Simulation summary

Q: What does r2SCAN+rVV10 give for CsNaZnTe₂ [C2/c]?
A: The rate of energy dissipation of a hot electron by POP scattering is 0.719 eV/ps, the hot-electron mass is 0.244 m₀, the hot-hole cooling rate due to polar phonons is 1.845 eV/ps, the effective mass of hot holes is 1.332 m₀ and the Pekar factor 1/ε_∞ − 1/ε_0 for hot-carrier cooling is 0.1034.